r²SCAN gives HfRhCu [Cmcm] an imaginary part of the interband dielectric function at 3 eV of 15 and an imaginary part of the interband dielectric function at 5 eV of 8.6.
r²SCAN gives orthorhombic V2MoB4 [Immm, no. 71] an imaginary part of the interband dielectric function at 3 eV of 15 and an imaginary part of the interband dielectric function at 5 eV of 9.5.
r²SCAN predicts that rhombohedral Y4Pt3Ag [R-3m, no. 166] has an imaginary part of the interband dielectric function at 3 eV of 5.7 and an imaginary part of the interband dielectric function at 5 eV of 13.
r²SCAN gives WIr8 [I4/mmm] an imaginary part of the interband dielectric function at 0.5 eV of 209, an imaginary part of the interband dielectric function at 0.75 eV of 105, an imaginary part of the interband dielectric function at 1 eV of 68, an imaginary part of the interband dielectric function at 1.25 eV of 48, an imaginary part of the interband dielectric function at 1.5 eV of 42 and an imaginary part of the interband dielectric function at 2 eV of 48.
r²SCAN gives cubic TaFeRuGe [F-43m, no. 216] an imaginary part of the interband dielectric function at 3 eV of 26 and an imaginary part of the interband dielectric function at 5 eV of 16.
r²SCAN gives trigonal Cs2PtHg [P-3m1, no. 164] an imaginary part of the interband dielectric function at 0.5 eV of 20, an imaginary part of the interband dielectric function at 0.75 eV of 6.5, an imaginary part of the interband dielectric function at 1 eV of 6.3, an imaginary part of the interband dielectric function at 1.25 eV of 4.8, an imaginary part of the interband dielectric function at 1.5 eV of 1.3 and an imaginary part of the interband dielectric function at 2 eV of 3.4.
r²SCAN+rVV10 gives ScIn2Se4 [R-3m] an imaginary part of the interband dielectric function at 3 eV of 4.3 and an imaginary part of the interband dielectric function at 5 eV of 8.5.
r²SCAN gives Pd6Te [R-3m] an imaginary part of the interband dielectric function at 0.5 eV of 77, an imaginary part of the interband dielectric function at 0.75 eV of 44, an imaginary part of the interband dielectric function at 1 eV of 34, an imaginary part of the interband dielectric function at 1.25 eV of 29, an imaginary part of the interband dielectric function at 1.5 eV of 25 and an imaginary part of the interband dielectric function at 2 eV of 18.